crystal; space group; functional; result
cubic SrF2; Fm-3m; r2SCAN meta-GGA; Sr–F nearest-neighbor distance 2.51 Å
Ba2MgAu; P4/mmm; r2SCAN meta-GGA; "Ba 5d PDOS at E_F (states/eV/Ba atom) 1.36; Au 5d PDOS at E_F (states/eV/Au atom) 0.081"